Simulation summary

Task: estimate the DFT (PBEsol) result for yttrium orthoscandate in Imma, no. 74.
Answer: cell volume 246.2 Å³, number of formula units Z 4 and volume per atom 12.31 Å³

Q: What does r2SCAN+U give for CaFeRuO₄ in P2₁/c, no. 14?
A: The cell volume is 605.4 Å³, the number of atoms in the cell is 56 and the volume per atom is 10.81 Å³.

Task: estimate the DFT (r2SCAN) result for K₄Ba₁₀CuNb₁₅O₅₀ in P2/m, no. 10.
Answer: cell volume 1171 Å³, number of atoms in the cell 80 and volume per atom 14.64 Å³

Q: What does r2SCAN+rVV10 give for KCuI2 in C2/m?
A: The cell volume (8 atoms) is 297.1 Å³.

Task: estimate the DFT (PBEsol) result for strontium gallium sulfide in I422, no. 97.
Answer: cell volume (Z = 2) 320.0 Å³

Q: What does DFT (r2SCAN) give for Ti₂NH in R3̄m, no. 166?
A: The cell volume (hexagonal axes, Z = 3) is 113.0 Å³ and the volume per atom is 9.420 Å³.

Task: estimate the r2SCAN+rVV10 result for ordered Zr₀.₅Ti₀.₅PdSi in R3m, no. 160.
Answer: cell volume (hexagonal axes) 316.6 Å³, number of atoms in the cell 18 and volume per atom 17.59 Å³

Q: What does DFT (r2SCAN) give for CaHfN₂ in R3̄m, no. 166?
A: The cell volume (hexagonal axes, 12 atoms) is 156.0 Å³.

Task: estimate the HISS result for Cd₃Hg₂SeTe₄ in R3m, no. 160.
Answer: cell volume (hexagonal axes) 1003 Å³ and number of formula units Z 3

Task: estimate the PET-OMAD-S (machine-learned potential) result for Mo6GaBi in Pm-3.
Answer: cell volume 127.2 Å³, number of formula units Z 1 and volume per atom 15.90 Å³

Q: What does SevenNet-0+D3(BJ) (machine-learned potential) give for theta-Al2O3 in C2/m?
A: The cell volume is 189.1 Å³ and the number of atoms in the cell is 20.

Q: What does DFT (PBEsol) give for TaTi₅Fe₂ in P4̄m2, no. 115?
A: The cell volume (8 atoms) is 116.3 Å³.

Q: What does DFT (r2SCAN) give for Sr2LaScO5 in C2?
A: The cell volume (Z = 4) is 558.4 Å³.

Q: What does DFT (PBE) give for YScInN₃ in P3m1, no. 156?
A: The cell volume is 78.29 Å³ and the number of atoms in the cell is 6.

Q: What does DFT (r2SCAN) give for Magnéli phase V₉O₁₇?
A: The cell volume (52 atoms) is 514.6 Å³ and the volume per atom is 9.897 Å³.

Task: estimate the MEAM (force field) result for MoPt2-type VPt₂ in Immm, no. 71.
Answer: cell volume 86.30 Å³ and number of atoms in the cell 6

Q: What does HSE06+D3 give for carbon ditelluride in P4₂/mnm, no. 136?
A: The cell volume is 242.6 Å³ and the number of formula units Z is 2.

Q: What does DFT (PBEsol) give for Ta₂Nb₂VN₅ in P3m1, no. 156?
A: The cell volume is 102.3 Å³ and the number of formula units Z is 1.

Task: estimate the DFT (r2SCAN) result for MnTiN2 in P2/c.
Answer: cell volume (Z = 2) 80.24 Å³

Q: What does DFT (r2SCAN) give for HfZrFeCu in F-43m?
A: The cell volume (Z = 4) is 265.3 Å³ and the volume per atom is 16.58 Å³.

Task: estimate the DFT (PBEsol) result for MgCu₂Se₂ in R3̄m, no. 166.
Answer: cell volume (hexagonal axes, 15 atoms) 265.0 Å³

Task: estimate the r2SCAN+rVV10 result for magnesium orthotellurate in R3̄, no. 148.
Answer: cell volume (hexagonal axes) 655.8 Å³ and number of atoms in the cell 60

Q: What does DFT (PBEsol) give for A-type lutetium sesquioxide (remark: doubtful)?
A: The cell volume is 62.50 Å³, the number of atoms in the cell is 5 and the volume per atom is 12.50 Å³.

Q: What does PET-OMat-S (machine-learned potential) give for YTi₂Mn₃ in P4/mmm, no. 123?
A: The cell volume is 95.13 Å³ and the number of atoms in the cell is 6.

Q: What does r2SCANh give for Bi₂Si₂O₇ in C2/m, no. 12?
A: The cell volume is 302.9 Å³, the number of atoms in the cell is 22 and the volume per atom is 13.77 Å³.

Task: estimate the r2SCAN+rVV10 result for Cr₂WSe₅ in C2/m, no. 12.
Answer: cell volume (32 atoms) 662.7 Å³ and volume per atom 20.71 Å³

Task: estimate the DFT (PBEsol) result for CoCu₂ in I4/mmm, no. 139.
Answer: cell volume (6 atoms) 65.99 Å³

Task: estimate the DFT (r2SCAN) result for La₂Rh₂Zn₁₅ in R3̄m, no. 166.
Answer: cell volume (hexagonal axes) 922.8 Å³, number of formula units Z 3 and volume per atom 16.19 Å³

Q: What does DFT (r2SCAN) give for A15 Mo3Ge in Pm-3n?
A: The cell volume is 120.2 Å³, the number of atoms in the cell is 8 and the volume per atom is 15.02 Å³.

Task: estimate the PET-MAD-S 1.6 (machine-learned potential) result for Ta5VPd4 in Cmmm.
Answer: cell volume (20 atoms) 325.7 Å³ and volume per atom 16.28 Å³

Q: What does DFT (PBEsol) give for La₄InS₃ in Pm3̄m, no. 221?
A: The cell volume (8 atoms) is 214.9 Å³ and the volume per atom is 26.86 Å³.

Q: What does MS-PBEl give for NaLiZrF₆ in P312, no. 149?
A: The cell volume is 128.0 Å³ and the number of atoms in the cell is 9.